First-principles data

r²SCAN+D3(BJ)-ATM run on BaAu2SnSb (I-4m2) finished: energy of formation = -0.60 eV/atom
r²SCAN-L run on Fe3Pt2PdNi2 (Pmmm) (remark: doubtful: it includes the strain energy of another functional's geometry) finished: energy of formation = -0.14 eV/atom
r²SCAN+rVV10 run on Li2Si7As6 (C2/m) finished: energy of formation = -0.22 eV/atom
GGA-PBEsol run on TiIrCdAl (F-43m) finished: energy of formation = -0.45 eV/atom
LDA run on HfAuPtZn (F-43m) finished: energy of formation = -0.66 eV/atom
HSEsol run on RbAgNb4P2S20 (P1) finished: energy of formation = -0.79 eV/atom
r²SCAN run on V4W3Al (Pmmm) finished: energy of formation = -0.14 eV/atom
MACE-MPA-0 (machine-learned potential) run on Ge5Se7 (C2/m) (remark: doubtful: it relaxed to a cell whose proportions differ from the given one's by over 8%) finished: energy of formation = -0.18 eV/atom